Simulation summary

compound & symmetry & case & measured & functional & D(E) averaged from about 0.2 eV below to about 0.2 eV above E_F [states/eV per atom] & mean Fermi velocity ⟨v_F⟩ [10⁵ m/s] & spin polarisation in the vicinity of the Fermi level [%] & max. atomic spin moment m_s [μB] \\
\hline
NiAs-type chromium(II) sulfide & P6₃/mmc & in the NbS lattice & unstrained CrS (C2/c): ordered moment = 3.4 μB (for Cr, 77 K) & PBEsol & 0.857 & 3.236 & -14.44 & 2.900 \\